Simulation summary

[r²SCAN] NiRhSn2 (Pnnm): field gradient Vzz (Sn) = 11.1 ×10²¹ V/m², field gradient's asymmetry (Sn) = 0.37
[r²SCAN+rVV10] Tl2ZrSe3 (P21/m): field gradient Vzz (Zr) = -1.53 ×10²¹ V/m², field gradient's asymmetry (Zr) = 0.25, quadrupole coupling size (Zr) = 6.50 MHz, highest NQR line (Zr) = 1.93 MHz
[r²SCAN] Cs2LiNd(BO3)2 (Pbcm): field gradient Vzz (Cs) = 7.72 ×10²¹ V/m², field gradient's asymmetry (Cs) = 0.78, quadrupole coupling size (Cs) = 0.640 MHz, highest NQR line (Cs) = 0.128 MHz, field gradient Vzz (Li) = 0.116 ×10²¹ V/m², field gradient's asymmetry (Li) = 0.55
[r²SCAN] Hf2Ni2Cu3 (C2/m): field gradient Vzz (Hf) = -7.30 ×10²¹ V/m², field gradient's asymmetry (Hf) = 0.37, quadrupole coupling size (Hf) = 595 MHz, highest NQR line (Hf) = 126 MHz, field gradient Vzz (Ni) = 4.13 ×10²¹ V/m², field gradient's asymmetry (Ni) = 0.23
[r²SCAN+rVV10] LiRaBiSe3 (#11): field gradient Vzz (Li) = -0.028 ×10²¹ V/m², field gradient's asymmetry (Li) = 0.98, quadrupole coupling size (Li) = 0.027 MHz, highest NQR line (Li) = 0.016 MHz, field gradient Vzz (Ra) = -10.4 ×10²¹ V/m², field gradient's asymmetry (Ra) = 0.58
[r²SCAN] YNiRu2Ga4 (#166): field gradient Vzz (Y) = 0.40 ×10²¹ V/m², field gradient's asymmetry (Y) = 0.00, field gradient Vzz (Ni) = -0.31 ×10²¹ V/m², field gradient's asymmetry (Ni) = 0.00, quadrupole coupling size (Ni) = 1.20 MHz, highest NQR line (Ni) = 0.600 MHz
[r²SCAN+U] CaCuCo2F8 (#65): field gradient Vzz (Ca) = 2.96 ×10²¹ V/m², field gradient's asymmetry (Ca) = 0.96, quadrupole coupling size (Ca) = 2.92 MHz, highest NQR line (Ca) = 0.563 MHz, field gradient Vzz (Cu) = -27.3 ×10²¹ V/m², field gradient's asymmetry (Cu) = 0.01
[r²SCAN] NaBi3O2(PO4)2 (#1): field gradient Vzz (Na) = -1.56 ×10²¹ V/m², field gradient's asymmetry (Na) = 0.85, quadrupole coupling size (Na) = 3.91 MHz, highest NQR line (Na) = 2.18 MHz
[r²SCAN+rVV10] copper barium tin selenide (BaCu2SnSe4) (#40): field gradient Vzz (Ba) = 6.12 ×10²¹ V/m², field gradient's asymmetry (Ba) = 0.43, quadrupole coupling size (Ba) = 34.9 MHz, highest NQR line (Ba) = 18.0 MHz, field gradient Vzz (Cu) = -1.79 ×10²¹ V/m², field gradient's asymmetry (Cu) = 0.48
[r²SCAN] CsZn4As3 (#123): field gradient Vzz (Cs) = -4.44 ×10²¹ V/m², field gradient's asymmetry (Cs) = 0.00, quadrupole coupling size (Cs) = 0.369 MHz, highest NQR line (Cs) = 0.079 MHz, field gradient Vzz (Zn) = -5.00 ×10²¹ V/m², field gradient's asymmetry (Zn) = 0.57
[r²SCAN+rVV10] Tl2RuCl6 (#139): field gradient Vzz (Tl) = -2.57 ×10²¹ V/m², field gradient's asymmetry (Tl) = 0.00, field gradient Vzz (Ru) = 19.2 ×10²¹ V/m², field gradient's asymmetry (Ru) = 0.00, quadrupole coupling size (Ru) = 213 MHz, highest NQR line (Ru) = 63.9 MHz
[r²SCAN] Y3ZrAl8 (#156): field gradient Vzz (Zr) = -0.91 ×10²¹ V/m², field gradient's asymmetry (Zr) = 0.00, quadrupole coupling size (Zr) = 3.88 MHz, highest NQR line (Zr) = 1.16 MHz